DFT results

Q: What does r2SCAN meta-GGA give for iron(II) oxide (#131)?
A: The unit cell volume (Z = 2) is 45.88 Å³.

Task: estimate the r2SCAN+rVV10 result for P₂S (#20).
Answer: unit cell volume (Z = 4) 287.3 Å³ and volume per atom 23.94 Å³

Q: What does r2SCAN+U+rVV10 give for SrGdMnO4 (I4mm)?
A: The unit cell volume is 178.4 Å³ and the number of atoms in the cell is 14.

Q: What does r2SCAN meta-GGA give for LiCoN (Pnma)?
A: The unit cell volume is 120.8 Å³, the number of formula units Z is 4 and the volume per atom is 10.07 Å³.

Task: estimate the PET-OMat-S (machine-learned potential) result for Mo3Nb3CN5 (P4mm).
Answer: unit cell volume (12 atoms) 127.0 Å³ and volume per atom 10.58 Å³

Q: What does r2SCAN meta-GGA give for Sc4CNO2 (I4/mmm)?
A: The unit cell volume (16 atoms) is 183.4 Å³.

Q: What does PET-OMat-S (machine-learned potential) give for ZrLaC (#59)?
A: The unit cell volume (6 atoms) is 136.3 Å³ and the volume per atom is 22.72 Å³.

Q: What does r2SCAN meta-GGA give for Ag3AuZn2 (C2/m)?
A: The unit cell volume (24 atoms) is 398.9 Å³.

Task: estimate the r2SCANh result for magnesium metastannate (#12).
Answer: unit cell volume 242.8 Å³, number of formula units Z 4 and volume per atom 12.14 Å³

Q: What does rVV10 give for PbGeMoO₆ (#149)?
A: The unit cell volume (9 atoms) is 124.8 Å³.

Task: estimate the r2SCAN meta-GGA result for SnTi₃ (#221).
Answer: unit cell volume 71.90 Å³ and number of formula units Z 1

Task: estimate the MS-PBEl result for TiMgN₂ (#166).
Answer: unit cell volume (hexagonal axes, Z = 3) 119.2 Å³

Q: What does r2SCAN meta-GGA give for Mo₇WN₁₂ (#5)?
A: The unit cell volume (40 atoms) is 398.8 Å³ and the volume per atom is 9.970 Å³.

Q: What does DFT (PBE) give for K₃BS₃ (#11)?
A: The unit cell volume (Z = 2) is 389.3 Å³ and the volume per atom is 27.81 Å³.

Task: estimate the PET-OMAD-S (machine-learned potential) result for CoAgAl (I4mm).
Answer: unit cell volume (6 atoms) 80.12 Å³

Q: What does r2SCAN meta-GGA give for BeIrNiB (#156)?
A: The unit cell volume (4 atoms) is 40.04 Å³.